Crystal & Symmetry & Functional & Result \\
\hline
rock-salt SnTe & Fm-3m & SCAN & volume of the unit cell (Z = 4) 255.0 Å³ \\
ordered InAs$_{0.4}$Sb$_{0.6}$ & Imm2 & GAM & volume of the unit cell 708.2 Å³; number of atoms in the cell 20 \\